Simulation summary

Compound	Symmetry	Functional	net spin moment μ_S from a spin-orbit calculation [μB per formula unit]
Ni8Zn2Sn	C2/m, No. 12	DFT (r2SCAN)	2.04